First-principles data

Compound & Space group & Case & Method & V/N [A^3/atom] \\
\hline
Ca$_3$Ag$_2$Ga & P4/mmm, tetragonal & - & optB86b-vdW & 24.3 \\
Sc$_4$GaSnN & Cmcm, orthorhombic & - & DFT (r2SCAN) & 19.6 \\
CaMg$_5$O$_6$ & C2/m, monoclinic & - & DFT (r2SCAN) & 10.1 \\
SrPtAl$_3$ & I4mm, tetragonal & - & hybrid DFT (HSE06) & 20.8 \\
La2CuPuS5 & Cmc21 & - & DFT (r2SCAN) & 22.5 \\
La$_2$Pt & I4/mcm, tetragonal & - & hybrid DFT (HSE06) & 29.7 \\
Sr2CoBON & P4/nmm & - & r2SCAN+rVV10 & 14.4 \\
Ti$_2$NbAl$_5$ & Pmmm, orthorhombic & - & MACE-MPA-0 (machine-learned potential) & 16.1 \\
Pt$_6$AuGa & P4/mmm, tetragonal & - & DFT (r2SCAN) & 15.4 \\
Ti3NbAl2C2 & P3m1 & - & DFT (r2SCAN) & 14.0 \\
La$_2$YTl$_3$S$_3$TeSe$_2$ & P1, triclinic & - & hybrid DFT (HSE06) & 30.9 \\
Ba3Pt2Ag2Zn4 & P-3m1 & - & DFT (r2SCAN) & 26.1 \\
ScSeS & P-1 & - & DFT (r2SCAN) & 21.5 \\
Ti$_6$VAl$_5$ & P2/m, monoclinic & - & DFT (r2SCAN) & 16.2 \\
AgRhCo & Pmm2, orthorhombic & - & DFT (PBEsol) & 13.8 \\
La2CuZn2 & C2/m & - & DFT (r2SCAN) & 23.2 \\
Mo$_3$S$_5$Se & P3m1, trigonal & - & rev-vdW-DF2 & 18.2 \\
Hg$_2$Cd$_3$Se$_5$ & P3$_1$21, trigonal & - & r2SCAN+rVV10 & 25.4 \\
Ni$_3$RuSi$_2$ & Pmc2$_1$, orthorhombic & - & DFT (r2SCAN) & 11.4 \\
GdRh$_3$ & P6$_3$/mmc, hexagonal & - & DFT (r2SCAN) & 17.2 \\
W$_3$Te$_2$Se$_4$ & P-6m2, hexagonal & - & r2SCAN+rVV10 & 22.9 \\
AuRh7 & Fm-3m & -1.2% uniaxial strain along [110] & DFT (PBEsol) & 13.8 \\
BaSrGeAs$_2$ & P2$_1$, monoclinic & +0.75% isotropic strain within the (001) plane & DFT (PBEsol) & 29.0 \\
LuInV$_2$O$_8$ & I-4m2, tetragonal & - & DFT (r2SCAN) & 12.5 \\
Co$_2$PtCu$_4$ & P1, triclinic & - & DFT (r2SCAN) & 12.1 \\
Rb₂Dy₂US₆ & C2/m & - & r2SCAN+rVV10 & 29.4 \\
LiHg$_2$BSe$_4$ & I-4, tetragonal & +1.5% isotropic strain within the (001) plane & DFT (r2SCAN) & 23.3 \\
Ba2RuAgN & P4/mmm & - & r2SCAN+rVV10 & 24.9 \\
Sc$_{10}$O$_6$Se$_9$ & C2/m, monoclinic & - & r2SCAN+rVV10 & 17.8 \\
hafnium disulfide & Pbca, orthorhombic & - & DFT (PBEsol) & 19.0 \\
scandium niobate & C2/m, monoclinic & +1.6% isotropic strain within the (001) plane & DFT (PBEsol) & 13.9 \\
Ca$_2$CrO$_4$ & I4/mmm, tetragonal & - & DFT (r2SCAN) & 11.7 \\